DFT results

According to PBEsol, SnHfF₆ in Fm3̄m, No. 225 has a unit cell volume (Z = 4) of 671.4 Å³.
According to r2SCAN, Sr₂ZrSe₄ in P6₃/mmc, No. 194 has a volume of the conventional unit cell (Z = 2) of 434.0 Å³.
At the PBEsol level, Cs₂KRbAu₂P₂ in Pm, No. 6 shows a conventional cell volume of 249.3 Å³, a number of atoms in the cell of 8 and a volume per atom of 31.16 Å³.
At the WC level, Ga₂NAs in R3m, No. 160 shows a cell volume (hexagonal axes, 12 atoms) of 204.6 Å³ and a volume per atom of 17.05 Å³.
According to PBEsol, HfZrSi2 in Pmc21 has a unit-cell volume of 135.9 Å³ and a number of formula units Z of 2.
At the HSE06 level, Cu₂Ta₄O₁₁ in C2/c, No. 15 shows a unit cell volume of 832.3 Å³ and a number of atoms in the cell of 68.
According to PBEsol, Ba3SrMg2P3Cl3 in Cm has a unit cell volume (Z = 2) of 732.7 Å³.
According to AM05, Ta3RuC2 in P63/mmc has a unit cell volume (12 atoms) of 152.1 Å³.